{"compound": "Al₄As₂PSb", "space_group": "Pm, No. 6", "method": "LDA", "volume of the conventional unit cell [Å³]": 185.0, "number of formula units Z": 1}
{"compound": "rock salt TiC", "space_group": "Fm3̄m, No. 225", "method": "PBE", "unit cell volume (8 atoms) [Å³]": 81.47, "volume per atom [Å³]": 10.18}
{"compound": "Hf-Nb-Al compound HfNbAl₂", "space_group": "I4/mmm, No. 139", "method": "r²SCAN", "unit cell volume (8 atoms) [Å³]": 140.7}
{"compound": "Zr₃Te₂Se", "space_group": "R32, No. 155", "method": "optPBE-vdW", "cell volume (hexagonal axes) [Å³]": 419.7, "number of atoms in the cell": 18, "volume per atom [Å³]": 23.32}
{"compound": "nickel gallium nitride Ni₆Ga₂N", "space_group": "Fm3̄m, No. 225", "method": "r²SCAN", "volume of the conventional unit cell (36 atoms) [Å³]": 385.8}
{"compound": "CsBF₄", "space_group": "P6₃mc, No. 186", "method": "HSE06", "volume of the unit cell (Z = 2) [Å³]": 238.4, "volume per atom [Å³]": 19.87}
{"compound": "InGa₂BAs₄", "space_group": "Pm, No. 6", "method": "HSE06", "unit cell volume (8 atoms) [Å³]": 173.6}
{"compound": "HfZr2Ni2", "space_group": "Pnnm", "method": "r²SCAN", "unit cell volume [Å³]": 357.4, "number of atoms in the cell": 20, "volume per atom [Å³]": 17.87}
{"compound": "B₄SbP₃", "space_group": "P4̄3m, No. 215", "method": "PET-OMAD-S (machine-learned potential)", "unit-cell volume (Z = 1) [Å³]": 103.3}
{"compound": "LiAg2BiCl6", "space_group": "R3", "method": "r²SCAN", "volume of the conventional unit cell (hexagonal axes, Z = 3) [Å³]": 729.7, "volume per atom [Å³]": 24.32}
{"compound": "beryllium cobalt oxide BeCo₂O₄", "space_group": "P6₃mc, No. 186", "method": "r²SCAN", "volume of the unit cell [Å³]": 226.0, "number of formula units Z": 4}
{"compound": "calcium tin oxide Ca₂SnO₄", "space_group": "Pbca, No. 61", "method": "r²SCAN", "unit cell volume (28 atoms) [Å³]": 378.8}
{"compound": "C₁₁H₈N₂OPbS", "space_group": "P1̄, No. 2", "method": "r2SCAN+rVV10", "cell volume [Å³]": 537.6, "number of atoms in the cell": 48}
{"compound": "alpha-HgI₂", "method": "LDA", "unit cell volume [Å³]": 224.8, "number of formula units Z": 2}
{"compound": "cesium ytterbium mercury fluoride Cs₂YbHgF₆", "space_group": "Fm3̄m, No. 225", "method": "r²SCAN", "volume of the conventional unit cell (40 atoms) [Å³]": 820.4, "volume per atom [Å³]": 20.51}
{"compound": "bismuth fluoride BiF₃", "space_group": "P6₃/mmc, No. 194", "method": "PBEsol", "volume of the unit cell (8 atoms) [Å³]": 102.3, "volume per atom [Å³]": 12.79}